Computed values

crystal  space group  functional  density of states at the Fermi level [per eV per atom]
PtAsSe  P2₁3  r²SCAN  0.52